DFT results

We ran DFT-r2SCAN on Zn11Nd (space group I4_1/amd) and found that its interband ε2 at 0.5 eV is 64, its interband ε2 at 0.75 eV is 54, its interband ε2 at 1 eV is 40, its interband ε2 at 1.25 eV is 36, its interband ε2 at 1.5 eV is 42 and its interband ε2 at 2 eV is 46.
We ran DFT-r2SCAN on SnZnAu2 (space group P2_1/m) and found that its interband ε2 at 0.5 eV is 93, its interband ε2 at 0.75 eV is 70, its interband ε2 at 1 eV is 69, its interband ε2 at 1.25 eV is 48, its interband ε2 at 1.5 eV is 27 and its interband ε2 at 2 eV is 15.